sodium nickel chloride Na2NiCl5 (P21/m)
functional: r2SCAN+U+rVV10
atomic volume: 24.4 A^3/atom

HfTa4CN4 (R3m)
functional: MACE-MPA-0 (machine-learned potential)
atomic volume: 11.2 A^3/atom

Zn8(NH2)8ClF7 (P1)
functional: r²SCAN
atomic volume: 12.3 A^3/atom

Cs8Au5At (I-4)
functional: r²SCAN
atomic volume: 47.4 A^3/atom

barium titanium oxide Ba3TiO5 (P-43m)
functional: GGA-PBEsol
atomic volume: 19.1 A^3/atom

C10H10AgF6N4PS (P21212)
functional: r2SCAN+rVV10
atomic volume: 10.3 A^3/atom

C2H7ClN4O5 (P21/c)
functional: LDA
atomic volume: 8.6 A^3/atom

Zn2InNO2 (Cmc21)
functional: MACE-MPA-0 (machine-learned potential)
atomic volume: 13.6 A^3/atom